Cs3KBr4 (Cmmm)
functional: r2SCAN+rVV10
unit cell volume: 705.8 Å³
number of formula units Z: 2

Ba2Ca2PBiS (I4mm)
functional: MACE-MPA-0+D3(BJ) (machine-learned potential)
unit cell volume (Z = 2): 456.8 Å³
volume per atom: 32.63 Å³

tetragonal Au6InGe (I4/mmm, no. 139)
functional: SevenNet-0 (machine-learned potential)
unit cell volume (16 atoms): 307.5 Å³

B82-Zr2Al (P63/mmc, no. 194)
functional: rev-vdW-DF2
unit cell volume (6 atoms): 122.2 Å³

orthorhombic AgBi8Cu7O8Se2S6 (Pmm2, no. 25)
functional: r2SCAN+rVV10
unit cell volume: 524.2 Å³
number of formula units Z: 1

trigonal Rb3LaF6 (P-31c, no. 163)
functional: r²SCAN
unit cell volume: 501.8 Å³
number of atoms in the cell: 20

rhombohedral FeRu (R-3m, no. 166)
functional: PBEsol
remark: not the ground state
unit cell volume (hexagonal axes, Z = 3): 73.29 Å³

tetragonal Ag3Zn2 (I4/mmm, no. 139)
functional: r²SCAN
unit cell volume: 158.8 Å³
number of atoms in the cell: 10

monoclinic MgCd2Te3 (Cc, no. 9)
functional: r2SCAN+rVV10
unit cell volume (Z = 4): 820.3 Å³

orthorhombic Y6RhAg5 (Cmmm, no. 65)
functional: r²SCAN
unit cell volume (24 atoms): 555.4 Å³
volume per atom: 23.14 Å³

tetragonal WPd6In (P4/mmm, no. 123)
functional: r²SCAN
unit cell volume: 123.3 Å³
number of formula units Z: 1

Rb3Fe4(PO4)4 (P1)
functional: r²SCAN
unit cell volume: 434.7 Å³
number of formula units Z: 1

ScCo (Pm-3m)
functional: PBE
unit cell volume: 30.46 Å³
number of formula units Z: 1

tetragonal ZrNi2Si2 (I4/mmm, no. 139)
functional: PBEsol
unit cell volume (10 atoms): 134.1 Å³

monoclinic Ti2Ag3 (C2/m, no. 12)
functional: HSE06
unit cell volume (10 atoms): 174.7 Å³

orthorhombic Ir4Mg3Si (Fmmm, no. 69)
functional: HSE06
unit cell volume (32 atoms): 444.5 Å³
volume per atom: 13.89 Å³

NaAuO (Cmme)
functional: PBEsol
unit cell volume (Z = 4): 221.8 Å³

Al5P2Sb3 (Imm2)
functional: r²SCAN
unit cell volume (20 atoms): 510.1 Å³

KBBF (KBe2BO3F2) (R32)
functional: PBE
unit cell volume (hexagonal axes, 27 atoms): 335.6 Å³
volume per atom: 12.43 Å³

monoclinic Ag2CuTe2S6 (C2/m, no. 12)
functional: r²SCAN
unit cell volume (Z = 2): 472.8 Å³

trigonal Pd9InSb2 (P-3m1, no. 164)
functional: r2SCAN+rVV10
unit cell volume (Z = 1): 190.7 Å³
volume per atom: 15.89 Å³

orthorhombic ZrNbCu2 (Amm2, no. 38)
functional: PET-OMat-S (machine-learned potential)
unit cell volume (Z = 2): 130.5 Å³
volume per atom: 16.31 Å³

monoclinic PdNi3Ag2Sn2 (Pm, no. 6)
functional: PBE
unit cell volume: 124.8 Å³
number of formula units Z: 1

cubic Pd3Al (Pm-3m, no. 221)
functional: PET-OMAD-S (machine-learned potential)
unit cell volume (Z = 1): 56.95 Å³